r2SCAN+rVV10 gives RbBr3 (P2_1/c) a volume of the conventional unit cell of 279.6 Å³ and a number of formula units Z of 2.
SevenNet-0 (machine-learned potential) predicts that Ni4Re (I4/m) has a volume of the conventional unit cell (10 atoms) of 116.5 Å³ and a volume per atom of 11.65 Å³.
r2SCAN gives Ag2K2GeSe4 (Fddd) a volume of the conventional unit cell (72 atoms) of 2023 Å³.
r2SCAN predicts that ilmenite-type AgSbO3 has a volume of the conventional unit cell (hexagonal axes) of 414.3 Å³, a number of atoms in the cell of 30 and a volume per atom of 13.81 Å³.
B3LYP predicts that tetragonal Heusler SnFeRh2 has a volume of the conventional unit cell of 124.5 Å³ and a number of formula units Z of 2.
r2SCAN+rVV10 gives SnThPo (I4/mmm) a volume of the conventional unit cell (12 atoms) of 369.6 Å³.
SevenNet-0 (machine-learned potential) gives Ru3CaSr2O9 (Cmmm) a volume of the conventional unit cell of 373.9 Å³ and a number of formula units Z of 2.
r2SCAN+rVV10 predicts that Sn2SeS (Pm) has a volume of the conventional unit cell of 102.4 Å³ and a number of atoms in the cell of 4.